Crystal, Symmetry, Functional, Formation energy [eV/atom]
silver copper fluoride (Ag₂Cu₂F₇), Fd3̄m, DFT-r2SCAN, -1.59
RbNbOBr2Cl2, C2, r2SCAN+rVV10, -1.92
Ba₈P₃NCl₄, R3̄m, r2SCAN+rVV10, -1.88
intermetallic LiSc₄Co₂, R3̄m, PET-OMat-S (machine-learned potential), -0.15